Compound  Symmetry  Theory  Result
LiZnAlF6  P2  DFT (r2SCAN)  conventional cell volume (Z = 2) 178.7 Å³
SrCaTi2N4  P4mm  PET-OMAD-S (machine-learned potential)  unit cell volume (8 atoms) 109.5 Å³
Hf3Ta2Si3B  P63/mcm  DFT (r2SCAN)  unit cell volume (Z = 2) 282.8 Å³
Sc2Sb2S3Te3  Cm  PET-OMat-S (machine-learned potential)  cell volume 593.8 Å³; number of formula units Z 2
3R-Nb2CS2  -  DFT (r2SCAN)  conventional cell volume (hexagonal axes) 248.8 Å³; number of formula units Z 3
PrPd2Si  Pnma  DFT (r2SCAN)  volume of the unit cell (Z = 4) 300.3 Å³
CaZr4S8  C2/m  DFT (r2SCAN)  volume of the conventional unit cell (26 atoms) 633.4 Å³
Mo2Co2NiSi4  P3m1  DFT (PBE)  cell volume (9 atoms) 125.1 Å³
HfCu4Zn5  P4/mmm  DFT (r2SCAN)  unit cell volume 134.9 Å³; number of formula units Z 1
Ga3N2As  I-4m2  DFT (PBE)  volume of the unit cell 181.5 Å³; number of formula units Z 2
Hf5TaPt6In4Sb2  C2  DFT (r2SCAN)  cell volume V (Z = 2) 762.1 Å³
Zr4GaC3  P63/mmc  DFT (r2SCAN)  unit cell volume (Z = 2) 241.1 Å³; volume per atom 15.07 Å³
BaBi2O4  C2/m  PET-OMat-S+D3(BJ) (machine-learned potential)  cell volume V (Z = 4) 541.4 Å³
Li2Y6N7  R-3  DFT (r2SCAN)  unit-cell volume (hexagonal axes) 617.4 Å³; number of atoms in the cell 45
Ge11Si  P3m1  DFT (r2SCAN)  unit cell volume (12 atoms) 271.0 Å³
WRh4Al3  P4/mmm  HSE12+SOC  volume of the unit cell 106.4 Å³; number of formula units Z 1